{"formula": "double perovskite NbGdSr2O6", "xc": "r2SCAN", "T_Curie [K]": 0.20, "molecular-field ordering temperature [K]": 0.29, "θCW [K]": 0.29, "magnon band width [meV]": 0.048, "spin-wave stiffness constant D [meV Å²]": 0.086, "exchange stiffness A [pJ/m]": 0.00}
{"formula": "VSb3P4O16", "sg": "Pm", "xc": "r2SCAN+U", "T_Curie [K]": 0.65, "molecular-field ordering temperature [K]": 1.9, "θCW [K]": 1.9, "magnon band width [meV]": 1.0, "spin-wave stiffness constant D [meV Å²]": 0.95, "exchange stiffness A [pJ/m]": 0.00}
{"formula": "V4OF11", "sg": "P1", "xc": "r2SCAN+U", "T_Curie [K]": 16, "molecular-field ordering temperature [K]": 232, "θCW [K]": 109, "magnon band width [meV]": 181}
{"formula": "Ru6V5Ti", "sg": "Immm", "xc": "r2SCAN", "T_Curie [K]": 350, "molecular-field ordering temperature [K]": 413, "θCW [K]": 407, "magnon band width [meV]": 535}
{"formula": "YBa2F8", "sg": "C2/m", "xc": "r2SCAN", "T_Curie [K]": 31, "molecular-field ordering temperature [K]": 40, "θCW [K]": 40, "magnon band width [meV]": 65}
{"formula": "FeMoVTa", "sg": "F-43m", "xc": "r2SCAN", "T_Curie [K]": 752, "molecular-field ordering temperature [K]": 919, "θCW [K]": -697, "magnon band width [meV]": 827}
{"formula": "Zn3Co2Y4", "sg": "P2/m", "xc": "r2SCAN", "T_Curie [K]": 302, "molecular-field ordering temperature [K]": 654, "θCW [K]": 654}
{"formula": "MnVF4", "sg": "Cmmm", "xc": "r2SCAN+U", "T_Curie [K]": 28, "molecular-field ordering temperature [K]": 37, "θCW [K]": -25, "magnon band width [meV]": 6.0, "spin-wave stiffness constant D [meV Å²]": 43, "exchange stiffness A [pJ/m]": 0.44}
{"formula": "CaIrF6", "sg": "R-3", "xc": "r2SCAN", "T_Curie [K]": 0.92, "molecular-field ordering temperature [K]": 1.2, "θCW [K]": 1.2, "magnon band width [meV]": 1.3, "spin-wave stiffness constant D [meV Å²]": 2.9, "exchange stiffness A [pJ/m]": 0.01}